DFT results

r²SCAN gives Li3Np2S6Ti (space group No. 12) an energy above hull of 51 meV/atom, a cohesive energy of 4.77 eV/atom, a density of 5.09 g/cm³ and a formation energy with spin-orbit coupling of -1.753 eV/atom.
r²SCAN predicts that Ga5MnV6 (space group No. 65) has an electrons per atom (filled shells, V 3d) of 4.0, a band centre from the Fermi level (filled shells, V 3d) of -1.81 eV, an electrons per atom (filled shells, Mn 3d) of 5.7, a band centre from the Fermi level (filled shells, Mn 3d) of -2.70 eV, an electrons per atom (filled shells, Ga 4s) of 1.1 and a band centre from the Fermi level (filled shells, Ga 4s) of -7.39 eV.
r²SCAN gives MgPd5Zn4 (space group No. 123) a nearest neighbours (Pd–Zn) of 2.62 Å and a nearest neighbours (Mg–Pd) of 2.76 Å.
r²SCAN gives AuCoY2 (space group No. 123) a states at Fermi level with spin-orbit coupling of 0.51 per eV per atom.
r²SCAN gives Ni4RhZn5 (space group No. 123) a nearest neighbours (Ni–Zn) of 2.47 Å and a nearest neighbours (Rh–Zn) of 2.56 Å.
r2SCAN+rVV10 gives the (110) surface of Sc2IrAl (space group P4/mmm) (11.6 Å film) (remark: doubtful: it includes the strain energy of another functional's geometry) a surface energy of 1.7 J/m².
r²SCAN gives Li3Ag3P2S8 (space group P1) a mean electron mass of 0.72 electron masses.
r2SCAN+rVV10 predicts that CrSe3Sn (space group No. 148) has a mean electron mass of 0.55 electron masses.